With r²SCAN+rVV10, we obtain for C$_{7}$H$_{4}$Ag$_{2}$O$_{6}$S in P$\bar{1}$, #2 an energy offset between the first and second valence bands of 0.12 eV.